Na2YScTe4 (space group P2/m) was studied in r²SCAN-L, where its volume of the unit cell (Z = 1) equals 240.7 Å³ and its volume per atom equals 30.09 Å³.

Within SG4, SrZn (space group Cmcm, #63) is found to have a cell volume (Z = 4) of 243.9 Å³.

MoSeTe (space group P63mc) was studied in PBE+D3(BJ), where its unit cell volume (6 atoms) equals 130.8 Å³ and its volume per atom equals 21.79 Å³.

Within DFT-PBEsol, Mn₂CoSi (space group F4̄3m, #216) is found to have a volume of the conventional unit cell (Z = 4) of 170.8 Å³.

Within DFT-r2SCAN, SiGe (space group I-4) is found to have a volume of the conventional unit cell (20 atoms) of 426.8 Å³.

Within DFT-r2SCAN, K₃H₂F (space group I4/mmm, #139) is found to have a volume of the unit cell (12 atoms) of 251.2 Å³ and a volume per atom of 20.93 Å³.

Within MACE-MPA-0 (machine-learned potential), gallium monoxide (GaO) (space group Imm2, #44) is found to have a cell volume V of 127.1 Å³ and a number of formula units Z of 4.

Within r²SCAN+U, TlMg₄Mn₆O₁₅ (space group R32, #155) is found to have a unit cell volume (hexagonal axes) of 858.0 Å³ and a number of formula units Z of 3.

Within DFT-HSE06, scheelite-type BaMoO4 (space group I41/a) is found to have a unit-cell volume (Z = 4) of 404.1 Å³.

Within rev-vdW-DF2, TeSeO4 (space group Pmm2) is found to have a conventional cell volume of 187.2 Å³ and a number of atoms in the cell of 12.

SrMg₂As₂ (space group P3̄m1, #164) was studied in r²SCAN+rVV10, where its cell volume (Z = 1) equals 123.9 Å³ and its volume per atom equals 24.78 Å³.

Within SevenNet-l3i5 (machine-learned potential), SrHOCl (space group C2/m, #12) is found to have a volume of the conventional unit cell of 314.2 Å³ and a number of formula units Z of 4.

MoRh (space group P-6m2) was studied in OFR2, where its cell volume V equals 28.76 Å³ and its number of formula units Z equals 1.

Within r²SCAN+rVV10, AgCd4Al(BF4)4F12 (space group P-1) is found to have a cell volume V of 450.7 Å³ and a number of formula units Z of 1.

Within PBE+U, NaFe₃O₂F₆ (space group P2₁/c, #14) is found to have a unit-cell volume (24 atoms) of 286.1 Å³ and a volume per atom of 11.92 Å³.

PdCu₂Au₄ (space group P4/mmm, #123) was studied in DFT-PBEsol, where its volume of the conventional unit cell (Z = 1) equals 111.5 Å³.